Calculated properties

According to DFT (PBEsol), ZnO (space group F-43m) (-3% biaxial strain in the (111) plane, other dimensions held) has a mean in-plane normal stress in the tension-positive convention of -11.11 GPa.